DFT results

At the DFT-PBEsol level, VSe in Cmcm shows a cell volume (Z = 4) of 133.5 Å³.
According to DFT-r2SCAN, RbO2 in Immm has a unit cell volume of 117.7 Å³ and a number of formula units Z of 2.
At the DFT-r2SCAN level, LiCu3Sn2O6 in C2/m shows a conventional cell volume of 298.3 Å³ and a number of atoms in the cell of 24.
At the MACE-MPA-0 (machine-learned potential) level, TaIrO4 in Pmn21 shows a cell volume of 139.8 Å³, a number of formula units Z of 2 and a volume per atom of 11.65 Å³.
According to DFT-r2SCAN, HfMo in Pm-3m has a volume of the unit cell of 36.28 Å³, a number of formula units Z of 1 and a volume per atom of 18.14 Å³.
According to MACE-MPA-0 (machine-learned potential), IrAgGe2 in Pmn21 has a unit cell volume (Z = 2) of 137.0 Å³.
At the DFT-r2SCAN level, IrSn2Si in P2_1/c shows a conventional cell volume of 326.4 Å³, a number of formula units Z of 4 and a volume per atom of 20.40 Å³.
According to PET-OMat-S (machine-learned potential), Mg3CdTeS3 in R3m has a cell volume V (hexagonal axes) of 631.5 Å³ and a number of atoms in the cell of 24.
According to DFT-r2SCAN, Au2Al in Fm-3m has a unit cell volume (Z = 4) of 220.2 Å³.
According to DFT-HSE06, gamma-Ca2SiO4 in Pnma has a volume of the conventional unit cell of 385.8 Å³ and a number of atoms in the cell of 28.
According to revPBE+D3(BJ), LiGaTe2 in R3m has a cell volume V (hexagonal axes) of 335.5 Å³ and a number of formula units Z of 3.
According to DFT-r2SCAN, Ta2Pd3Ag in P4mm has a unit-cell volume (Z = 1) of 96.49 Å³.
At the DFT-r2SCAN level, Ca16PdSi7O32 in Cm shows a unit-cell volume of 1556 Å³ and a number of atoms in the cell of 112.
According to DFT-PBEsol, Li2MgZrS4 in P2/m has a unit cell volume (8 atoms) of 138.8 Å³.
At the DFT-PBEsol level, ZrS in P4/nmm shows a volume of the conventional unit cell (Z = 2) of 69.14 Å³.
At the HSE06+D3(BJ) level, C in I4/mmm shows a unit-cell volume of 27.94 Å³ and a number of atoms in the cell of 4.